First-principles data

Y5ScSb6 (yttrium scandium antimonide) [No. 12] by r2SCAN => lattice parameter along the a axis 7.545 angstrom, b 13.07 angstrom, lattice parameter c 7.550 angstrom, ρ 5.774 g cm⁻³, mean nearest-neighbour distance 3.041 angstrom, conventional unit cell angle β 109.5 degrees
ZnS(110) [F-43m] covered by Ni3B(011) [Pnma] by r2SCAN+rVV10 => minimum distance across the interface d_min 2.14 angstrom, interface dipole barrier -0.0330 eV
ordered CaHf0.5Zr0.5N2 [No. 10] by PBEsol => m_h* (harmonic average over directions) 0.383 m₀, VRH shear modulus G 135.8 GPa, Young's modulus (Voigt–Reuss–Hill average) 324.6 GPa, ω_max(Γ) of the simulation cell 617.7 cm^-1, ν (Hill average) 0.195, polycrystalline P-wave velocity 7.401 km s⁻¹
SrReO2N [No. 51] by r2SCAN => reflectance at 450 nm 34 %, reflectance at 550 nm 37 %, reflectance at 633 nm 41 %, reflectance at 650 nm 44 %